SnPd2Sr2 [Fdd2, orthorhombic]
functional: r²SCAN
plasma frequency ωp: 0.95 eV
vF,rms: 3.47 ×10⁵ m/s
ρ0λ product: 209 ×10⁻¹⁶ Ω m²
minimum plasma frequency: 0.76 eV
max. plasma freq.: 1.24 eV
resistivity scaling figure of merit ρλ for the best axis: 146 ×10⁻¹⁶ Ω m²

Sn [Fmmm, orthorhombic]
functional: HSE
average DOS within approximately ±0.4 eV of the Fermi level: 0.489 states/eV per atom
maximum zone-centre vibrational frequency of the computational cell: 97.71 1/cm

Pd4BaF12 [Im-3m, cubic]
functional: r²SCAN
reflectance at 450 nm: 42 %
reflectance at 550 nm: 46 %
reflectance at 633 nm: 36 %
reflectance at 650 nm: 35 %

hexagonal La2O3 [P-3m1, trigonal], Ge_{La}–Ge_{La} center
functional: HSE
metastable E(−/2−) - E_VBM: 2.68 eV
metastable E_CBM - E(−/2−): 2.62 eV
metastable E(2−/3−) - E_VBM: 5.25 eV
metastable E_CBM - E(2−/3−): 0.06 eV

Ni8Ge2P [Immm]
functional: r²SCAN
per-atom electron population of the occupied Ni(3d) states: 8.9
centroid of the occupied Ni 3d PDOS (EF = 0): -2.08 eV
per-atom electron population of the occupied Ge(4s) states: 1.4
centroid of the occupied Ge 4s PDOS (EF = 0): -10.21 eV
per-atom electron population of the occupied Ge(4p) states: 3.2
centroid of the occupied Ge 4p PDOS (EF = 0): -4.79 eV

In5Pd6Hf [Cmmm, orthorhombic]
functional: r²SCAN
per-atom electron population of the occupied In(5p) states: 2.2
centroid of the occupied In 5p PDOS (EF = 0): -3.74 eV

calcite-type CdCO3, temperature: 600 K
functional: r²SCAN
median MFP of heat-carrying phonons: 7.1 nm
median vg of heat-carrying phonons: 2.4 km s⁻¹
median lifetime of heat-carrying phonons: 2.8 ps

Y2SrS4 [Pnma, orthorhombic]
functional: r²SCAN
averaged Sr self-IFC: 64 N/m
averaged Y self-IFC: 138 N/m
averaged S self-IFC: 101 N/m

GaZn2Ti5N2 [P-6m2, hexagonal]
functional: r²SCAN
volume: 13.7 Å³/atom

Sr6BiFeB6O18 [R-3, rhombohedral], temperature: 300 K
functional: r2SCAN+U
frequency at 50% cumulative lattice thermal conductivity: 48 1/cm
frequency at 90% cumulative lattice thermal conductivity: 176 1/cm

Au4PtPd [Amm2, orthorhombic]
functional: r²SCAN
mean atoms-in-molecules (AIM) basin volume for Pd: 15.3 Å3
mean atoms-in-molecules (AIM) basin volume for Pt: 17.0 Å3
mean atoms-in-molecules (AIM) basin volume for Au: 17.0 Å3

BiKSe2 [R3m, rhombohedral], Va_{Se} (q = 0) (site 1 of 2), 28-atom supercell, referenced to the pure elements
functional: vdW-DF2
ΔEf: 2.08 eV

Al4SrBaO8 [Imm2, orthorhombic]
functional: r²SCAN
vibrational free energy at 50 K: 78 meV/atom
vibrational free energy at 100 K: 77 meV/atom
vibrational free energy at 200 K: 68 meV/atom
vibrational free energy at 298 K: 52 meV/atom
vibrational free energy at 600 K: -29 meV/atom
vibrational free energy at 1000 K: -189 meV/atom

Al10Mn3 [P63/mmc, hexagonal]
functional: r²SCAN
a-axis thermal pressure coefficient at room temperature: 4.1 MPa/K
thermal pressure coefficient along the b axis at room temperature: 4.1 MPa/K
temperature derivative of thermal pressure in the c direction at room temperature: 3.9 MPa/K

Co6OF11 [Amm2, orthorhombic]
functional: r2SCAN+U
dE_g/dP: -24.8 meV/GPa
computed hydrostatic deformation potential of the gap (dE_g/dlnV): 2.96 eV
d(log moment)/d(log volume): 0.12
hydrostatic bulk modulus: 119 GPa

RbTl2UBr6 [R3]
functional: HSE
largest absolute integrated magnetization in any U atomic sphere: 2.79 μ_B